Simulation summary

Within DFT (r2SCAN), Cs2 O13 Si2 U3 (space group R-3m) is found to have a volume of the unit cell (hexagonal axes, Z = 3) of 1031 Å³ and a volume per atom of 17.19 Å³.
Within hybrid DFT (HSE06), Al1 As4 Cu1 Si2 (space group I-4) is found to have a volume of the unit cell of 338.4 Å³, a number of atoms in the cell of 16 and a volume per atom of 21.15 Å³.
Ag1 Al3 Cu1 Ni3 (space group Pmm2) was studied in DFT (r2SCAN), where its volume of the unit cell (Z = 1) equals 102.2 Å³.
SrCaBr3Cl (space group R3m) was studied in MACE-MPA-0 (machine-learned potential), where its volume of the unit cell (hexagonal axes) equals 562.1 Å³ and its number of formula units Z equals 3.
Within hybrid DFT (HSE06), Ge2 O6 Sr1 Zn1 (space group Cm) is found to have a volume of the unit cell (Z = 2) of 255.6 Å³.
zinc-blende CdSe was studied in Stillinger-Weber (force field), where its volume of the unit cell equals 221.4 Å³ and its number of formula units Z equals 4.
C1 Ga1 Mn2 (space group C2/m) was studied in DFT (PBEsol) (remark: doubtful: it relaxed to a cell whose proportions differ from the given one's by over 8%), where its volume of the unit cell (8 atoms) equals 85.72 Å³ and its volume per atom equals 10.72 Å³.
Cd1 Cl4 Li2 (space group Imma) was studied in r²SCAN+rVV10, where its volume of the unit cell (Z = 4) equals 589.7 Å³ and its volume per atom equals 21.06 Å³.
Pt1 Si2 Ta2 (space group Immm) was studied in PET-OMat-S (machine-learned potential), where its volume of the unit cell (10 atoms) equals 153.9 Å³ and its volume per atom equals 15.39 Å³.
Within MS1, TiCuAg (space group P63/mmc) is found to have a volume of the unit cell of 88.58 Å³, a number of formula units Z of 2 and a volume per atom of 14.76 Å³.
Within PET-OMat-S (machine-learned potential), Al4 Ni3 Ru1 (space group Im-3m) is found to have a volume of the unit cell of 199.1 Å³, a number of atoms in the cell of 16 and a volume per atom of 12.44 Å³.
Cs3 K1 O6 Pb4 (space group R3) was studied in MACE-MPA-0 (machine-learned potential), where its volume of the unit cell (hexagonal axes) equals 1143 Å³ and its number of formula units Z equals 3.